First-principles data

r2SCAN run on hexagonal gadolinium chloride (remark: the magnetic order is undecided) finished: net magnetic moment per formula unit = 7.0 μB
r²SCAN+rVV10 run on Mn2TiTe4 (C2/m) (remark: the magnetic order is undecided) finished: magnetic moment per formula unit = 9.99 μB
r²SCAN+rVV10 run on KMg4As3 (R-3m) finished: magnetic moment = 0.00 μB per formula unit
mBEEF run on Zn3CuO4 (P-43m) (remark: another spin order may be lower) finished: net moment = 1.00 μB/formula unit
r2SCAN run on V2O2Se (I4/mmm) (remark: another spin order may be lower) finished: total magnetic moment = 4.0 μB/formula unit
AM05 run on α-manganese orthosilicate (remark: in its own antiferromagnetic order) finished: total magnetic moment per formula unit = 0.00 μB
B1WC run on LaMnBiO6 (P312) (remark: not the ground state) finished: magnetic moment = 3.00 μB per formula unit
WC run on PuSb (Fm-3m) (remark: other calculations of this phase find no net moment) finished: magnetic moment = 5.02 μB per formula unit
r2SCAN run on NaCu3Sb2 (R-3m) finished: net magnetic moment = 0.00 μB per formula unit
r²SCAN+rVV10 run on RuIrTe4 (P21/c) finished: total spin moment per formula unit = 0.00 μB
r²SCAN+U run on Ni4FeO5 (I4/m) finished: magnetic moment = 0.00 μB per formula unit
optB86b-vdW+SOC run on TiIrCoAl (F-43m) (remark: other calculations of this phase find no net moment) finished: magnetic moment = 0.99 μB/formula unit